Calculated properties

Task: estimate the r2SCAN+rVV10 result for C₉H₅BrO₂ (space group No. 4).
Answer: energy above hull 294 meV/atom, cohesive energy 5.34 eV/atom and density 2.05 g/cm³